DFT results

Compound  Space group  Case  Method  Longest distance from Zr to its first shell of neighbours [Å]  Change in volume [%]
SrZrAs₂O₈  C2/m  pressure: 8 GPa  r2SCAN meta-GGA  2.093  -12.85